CaZn2N2 [P-3m1]; DFT (LDA); cell volume: 58.08 Å³; number of atoms in the cell: 5; volume per atom: 11.62 Å³
Cd3HgSe4 [I-42m]; DFT-HSE06; cell volume: 465.8 Å³; number of formula units Z: 2